{"compound": "Na2TcF6", "space_group": "P-3m1", "method": "r2SCAN", "crystal density [g/cm3]": 3.71}
{"compound": "a-(ZrO₂)₀.₄₂₄(Ta₂O₅)₀.₁₇₆(GeO₂)₀.₂₅₉(TeO₂)₀.₁₄₁", "method": "r²SCAN+rVV10", "remark": "a learned potential made the glass", "volumetric mass density [g/cm3]": 5.88}
{"compound": "Ca₅Ag₂Sn₅", "space_group": "C2/m", "method": "r2SCAN", "crystal density [g/cm3]": 5.18}
{"compound": "Ni2CuSn", "space_group": "P4/mmm", "method": "r2SCAN", "crystal density [g/cm3]": 9.580, "mean nearest-neighbour distance [Å]": 2.618, "lattice parameter along the a axis [Å]": 3.793, "unit-cell edge length c [Å]": 3.609, "minimum nearest-neighbour distance for Sn [Å]": 2.618}
{"compound": "Mg₂Sn₂AsP₃", "space_group": "C2", "method": "r²SCAN+rVV10", "crystal density [g/cm3]": 3.71, "decomposition energy (negative if stable) [meV per atom]": 2, "cohesive energy [eV per atom]": 3.44}
{"compound": "NbV2In", "space_group": "Fm-3m", "method": "PBEsol", "crystal density [g/cm3]": 7.98, "decomposition energy (negative if stable) [meV per atom]": 111}
{"compound": "CsLa4InTe4", "space_group": "P2/m", "method": "r²SCAN+rVV10", "crystal density [g/cm3]": 5.80, "cohesive energy [eV per atom]": 4.57, "electronic DOS g(EF) [per eV per atom]": 0.239}
{"compound": "GaSbO4", "space_group": "P1", "method": "PBEsol", "crystal density [g/cm3]": 5.607, "mean nearest-neighbour distance [Å]": 1.905, "lattice parameter along the a axis [Å]": 6.481, "unit-cell parameter b [Å]": 7.639, "unit-cell edge length c [Å]": 7.647, "d_avg (Sb site to first-shell neighbours) [Å]": 1.995, "observed": "GaSbO4 (tetragonal, P42/mnm): density 6.57 g/cm³ (powder, from lattice parameters, X-ray density)"}
{"compound": "a-ZnO–In₂O₃ (78.8 mol% ZnO, 21.2 mol% In₂O₃)", "method": "r²SCAN+rVV10", "remark": "a learned potential made the glass", "mass per unit volume [g/cm3]": 6.178, "Young's modulus E [GPa]": 96.169, "average cation coordination": 4.629, "bond length (mean) [Å]": 2.055, "formation energy [eV per atom]": -1.628}
{"compound": "Sc3Al2AgSe8", "space_group": "R3m", "method": "HSE06", "crystal density [g/cm3]": 4.610, "mean nearest-neighbour distance [Å]": 2.511, "lattice parameter along the a axis [Å]": 7.779, "unit-cell edge length c [Å]": 19.14, "mean separation ⟨d⟩ between scandium and its 4 closest neighbors [Å]": 2.662, "mean separation ⟨d⟩ between aluminum and its 4 closest neighbors [Å]": 2.506}
{"compound": "Mg₂FeO₃(OH)₂", "space_group": "P6₃/mmc", "method": "r²SCAN+rVV10", "crystal density [g/cm3]": 3.42, "decomposition energy (negative if stable) [meV per atom]": 29, "cohesive energy [eV per atom]": 4.72}
{"compound": "Y₅CoBi₂", "space_group": "Pnma", "method": "r²SCAN+rVV10", "crystal density [g/cm3]": 7.00}